Simulation summary

At the r²SCAN+rVV10 with HSE06 band edges level, a F(S) center in Rb₂GeS₃ (space group C2/m, No. 12) (4i site at (0.39, 0, 0.59), under the growth conditions most favorable for the defect) shows a formation energy (EF = Eg/2) of 0.75 eV.

At the PET-OMat-S (machine-learned potential) level, Zr2Ta6Rh (space group Immm) shows a polycrystalline transverse sound velocity of 1.499 km/s and a Debye temperature from elastic wave velocities of 191.0 K.

According to r2SCAN, Gd3Co2Zn (space group P4/mmm) (on the lattice of Lu3Co2Zn) has a magnetization M of 3.81 μ_B/atom.

At the r2SCAN level, HfNi4Sn (space group F-43m) (remark: metallic, and in good metals electrons carry most of the heat) shows a Pugh's ratio B/G of 2.40, a vl of 5.15 km/s, a shear wave velocity of 2.66 km/s, a Debye velocity of 2.98 km/s, a Debye temperature of 374 K and an amorphous limit of the lattice thermal conductivity of 1.0 W/(m K).

At the r2SCAN level, the 99Ru Mössbauer spectrum of VRu3Ga2 (space group P4/mmm) shows a ⟨δ⟩ relative to Ru metal of -0.36 mm/s.

At the RPA@r²SCAN level, CuAlSi₂O₆ (space group R32, No. 155) shows a formation energy of -2.36 eV per atom.

According to Boltzmann equation in r²SCAN+rVV10, with N's mass set to 56, Nb3N2 (space group R-3c) (temperature: 300, mass of: N, mass: 56.0) (remark: without scattering by electrons; metallic, and in good metals electrons carry most of the heat; the lattice part leaves out scattering by electrons, so may be too high) has a r2SCAN lattice thermal conductivity κ_lat in the b direction at room temperature from the Boltzmann transport equation with one element's mass altered of 29.04 W/(m K) and a lattice thermal conductivity along the c axis at room temperature (BTE, r2SCAN, one element's mass modified) of 32.51 W/(m K).

According to r2SCAN, the hafnium zirconium niobium nitride Hf₂ZrNbN (space group P4/mmm, No. 123) has a magnitude of CQ(Zr) of 43.7 MHz, a maximum zirconium nuclear quadrupole resonance (NQR) frequency of 13.1 MHz, a Vzz(Nb) of -1.94 ×10²¹ V/m², a Nb quadrupolar asymmetry parameter ηQ of 0.00, a magnitude of CQ(Nb) of 15.0 MHz and a maximum niobium nuclear quadrupole resonance (NQR) frequency of 2.50 MHz.